DFT results

compound, space group, functional, vibrational entropy (50 K) [J/(mol K)], vibrational entropy (100 K) [J/(mol K)], vibrational entropy (200 K) [J/(mol K)], vibrational entropy (298 K) [J/(mol K)], vibrational entropy (600 K) [J/(mol K)], vibrational entropy (1000 K) [J/(mol K)]
monoclinic Mn2Ge3O8, C2/m, r²SCAN+U, 9, 43, 130, 213, 403, 559
rhombohedral yttrium(II) oxide (YO), R-3m, DFT-r2SCAN, 3.2, 13.0, 33.0, 48.8, 80.8, 105.6
cubic Y2Ni2O7, Fd-3m, r²SCAN+U, 8, 34, 108, 178, 340, 473
La2Al2GeS8, Cmc21, DFT-r2SCAN, 38, 118, 263, 370, 581, 744